Computed values

According to r2SCAN+rVV10, the Ag–Sb exchange defect in AgBaSb (P6$_{3}$/mmc) (charge: 0) has a swap energy ΔE$_{swap}$ for two nearby atoms of 2.42 eV.
At the r²SCAN level, Ge and Pt on each other's sites in La3Pt2Zn2Ge4 (Immm) (charge: 0) shows a swap energy ΔE$_{swap}$ for two nearby atoms of 0.08 eV.
According to r²SCAN, the Hf–La exchange defect in HfLa$_{6}$O$_{12}$ (R-3) (charge: 0) has a swap energy ΔE$_{swap}$ for two nearby atoms of 0.36 eV.
At the r²SCAN level, the C–S exchange defect in V$_{6}$CS$_{2}$ (C2/m) (charge: 0) shows a swap energy ΔE$_{swap}$ for two nearby atoms of 2.40 eV.
At the r²SCAN level, the B–Cu exchange defect in CuBSeS (Cc) (charge: 0) shows a swap energy ΔE$_{swap}$ for two nearby atoms of 2.26 eV.
At the r²SCAN level, the Hf–Ti exchange defect in ordered Hf$_{0.125}$Ti$_{0.875}$N (Fm-3m) (charge: 0) shows a swap energy ΔE$_{swap}$ for two nearby atoms of -0.12 eV.
According to r²SCAN, the Rh–Zn exchange defect in Zn$_{5}$Rh$_{8}$B$_{4}$ (Cmmm) (charge: 0) has a swap energy ΔE$_{swap}$ for two nearby atoms of 2.22 eV.